## Ga₂SiTe (space group I-42d), carriers: holes
PBEsol, with HSE06's band energies results
hole mobility μh along the most favorable axis, calculated with full matrix elements: 670 cm2/V·s
basal-plane hole mobility (tetragonal, trigonal or hexagonal crystal): 670 cm2/V·s
μp ∥ c (uniaxial crystal): 490 cm2/V·s
p-type weighted mobility μp(md*/m0)^(3/2): 96 cm2/V·s
hole transport lifetime τtr: 120 fs
abs(S) at nh = 10¹⁸ cm⁻³ (same model): 320 μV/K